DFT results

[GGA-PBEsol] trigonal NaSbF6 (P312, #149): largest coupling of a shear thickness vibration = 3.3 %, largest transverse coefficient e31,f of a clamped film = 0.16 C/m², largest harvesting figure e31,f²/ε = 0.8 GPa